[DFT-r2SCAN] TiSi2O6 (#21): unit cell volume = 281.2 Å³, number of formula units Z = 2, volume per atom = 15.62 Å³